Calculated properties

Al4O4I3Br (Cm) by HSE06+D3(BJ) -> unit cell volume (24 atoms) 437.1 Å³
monoclinic B4 C4 Mg1 Na2 (P2/c) by r2SCAN+rVV10 -> unit cell volume (Z = 2) 206.6 Å³
trigonal Al1 Ge1 Mo1 (P3$_{2}$12) by r2SCAN meta-GGA -> unit-cell volume 134.2 Å³, number of formula units Z 3, volume per atom 14.92 Å³
CrC6O6 (Pnma) by r2SCAN+rVV10 -> conventional cell volume 739.4 Å³, number of formula units Z 4
orthorhombic Au1 Te2 Tl1 (Cmcm) by HSE06 hybrid DFT -> volume of the unit cell 631.2 Å³, number of atoms in the cell 16, volume per atom 39.45 Å³
HfSn3S4O4 (Cmmm) by DFT (PBE) -> cell volume 417.2 Å³, number of formula units Z 2, volume per atom 17.38 Å³
rhombohedral La2 Ni1 O6 Ti1 (R$\bar{3}$) by HSE06 hybrid DFT (remark: not the ground state) -> volume of the conventional unit cell (hexagonal axes) 359.9 Å³, number of atoms in the cell 30
cubic O7 S1 Zn4 (F$\bar{4}$3m) by DFT-LDA -> unit cell volume (Z = 4) 537.6 Å³
rhombohedral C3 Cr1 Nb3 (R3m) by r2SCAN meta-GGA -> unit cell volume (hexagonal axes, Z = 3) 242.8 Å³
trigonal ordered Ge$_{0.875}$Si$_{0.125}$ (P3m1) by GFN1-xTB (tight binding) -> cell volume 192.1 Å³, number of atoms in the cell 8
monoclinic ordered Ba$_{0.9375}$Ca$_{0.0625}$HfO$_{3}$ (Cm) by r2SCAN0 -> unit cell volume 2298 Å³, number of atoms in the cell 160
trigonal Cd4 S5 Te1 Zn2 (P3m1) by r2SCAN+D3(BJ) -> volume of the conventional unit cell 294.0 Å³, number of atoms in the cell 12
orthorhombic Cu3 Sn1 (Pmmn) by SevenNet-l3i5 (machine-learned potential) -> cell volume V (Z = 2) 115.3 Å³
tetragonal Ca1 Si3 Zn1 (I4mm) by N12 -> unit-cell volume 172.7 Å³, number of atoms in the cell 10
tetragonal Ir3 Rh1 (I4/mmm) by rMS-RPBEl -> unit cell volume 111.1 Å³, number of formula units Z 2, volume per atom 13.89 Å³
tetragonal Hf1 In1 Pd2 (P4/mmm) by DFT (PBEsol) -> conventional cell volume (4 atoms) 70.91 Å³
W2RuAl (Cmmm) by PET-OMAD-S (machine-learned potential) -> unit cell volume (Z = 2) 118.6 Å³
rhombohedral Hf3 In2 (R$\bar{3}$m) by AM05 -> unit-cell volume (hexagonal axes, 15 atoms) 316.9 Å³
HfSiO4 (I41/amd) by HSE06 hybrid DFT -> unit cell volume (Z = 4) 259.0 Å³, volume per atom 10.79 Å³
tetragonal Mn2Sb (P4/nmm) by r2SCAN0 -> cell volume (6 atoms) 124.8 Å³
wurtz-stannite MgCu$_{2}$SiS$_{4}$ by PET-OMat-S (machine-learned potential) -> unit cell volume 303.6 Å³, number of formula units Z 2
Pd7Ga3 (C2/m) by r2SCAN meta-GGA -> unit-cell volume (Z = 2) 293.0 Å³
BiZr2O2 (I4/mmm) by r2SCAN+rVV10 -> volume of the conventional unit cell 161.3 Å³, number of atoms in the cell 10, volume per atom 16.13 Å³
orthorhombic O8 Sn3 Ti1 (C222) by MACE-MPA-0 (machine-learned potential) -> conventional cell volume 324.5 Å³, number of atoms in the cell 24, volume per atom 13.52 Å³